We ran r²SCAN+rVV10 on C18H32N8O6PtS4 (P-1) and found that its electron density of states mass is 17 m_e, its effective density of conduction states at 300 K is 1.7e+21 per cm³, its distance to the next conduction band is 0.23 eV, its hole mass is 22 m_e, its hole density of states mass is 14 m_e and its effective density of valence states at 300 K is 1.4e+21 per cm³.

We ran r²SCAN on SnIn4Zn3Ba2 (P-4m2, No. 115) and found that its resistivity times mean free path along worst axis is 42.7 ×10⁻¹⁶ Ω m².

When Hg3ZnSSeTe2 (Fmm2, No. 42) is calculated with GGA-PBEsol, the formation energy is -0.24 eV/atom.

We ran GGA-PBEsol on neutral antisite Ta on the Ru sublattice (next to 4 Nb, 5 Ru and 4 Ta) in Ru3NbTaTi (P4mm, No. 99) (24-atom cell) and found that its density of states within about 0.4 eV of the Fermi level is 0.707 states/eV per atom.

When the (100) surface of Co3FeS4 (P-43m) (ending in half a plane of Co over 2 S) is calculated with r²SCAN, the outer atoms move out from slab middle (Co) is -1.42 Å.

We ran r²SCAN on FeTiGe (I4/mmm, No. 139) and found that its states at the Fermi level per eV per atom of its element (Ti 3d) is 0.85, its states at the Fermi level per eV per atom of its element (Fe 3d) is 0.55, its states at the Fermi level per eV per atom of its element (Ge 4s) is 0.010 and its states at the Fermi level per eV per atom of its element (Ge 4p) is 0.12.

When Pb2ZnO2Cl2 (C2/m) is calculated with r²SCAN+rVV10 shifted to the HSE06 gap, the refractive index at 589 nm (perpendicular to the ab plane) is 2.21, the refractive index at 589 nm (along b) is 2.26 and the refractive index at 589 nm (along a) is 2.27.

We ran GGA-PBEsol on Zn3Cu2 (R-3m, No. 166) (remark: without LO-TO splitting) and found that its highest zone-center phonon frequency is 207 cm-1.

When Mg8ZnN6 (P63/mcm) is calculated with r²SCAN, the mean Bader charge (Mg) is 1.66 e, the mean Bader charge (Zn) is 0.90 e and the mean Bader charge (N) is -2.37 e.

When amorphous HfAlLaSiOxNy (Hf:Al:La:Si = 46:44:5:5, O:N = 95:5) is calculated with r²SCAN+rVV10 (remark: a learned potential made the glass), the density is 6.66 g/cm³.

We ran r²SCAN on MnBaO2Se (Cmcm, No. 63) (at 600 K) and found that its median speed (heat carriers along the best direction) is 5.0 km/s and its median lifetime (heat carriers along the best direction) is 1.3 ps.

When SmLiO2 (P21/c, No. 14) is calculated with r²SCAN, the elastic constant (C11) is 243 GPa, the elastic constant (C12) is 90.2 GPa, the elastic constant (C13) is 53.0 GPa, the elastic constant (C22) is 284 GPa, the elastic constant (C23) is 86.5 GPa and the elastic constant (C33) is 158 GPa.